DFT results

compound	symmetry	method	band gap by HSE06 with spin-orbit coupling [eV]	inversion energy by HSE06 (negative if inverted) [eV]
indium(III) selenide (In₂Se₃)	P3̄m1	HSE06 with spin-orbit coupling	0.60	1.13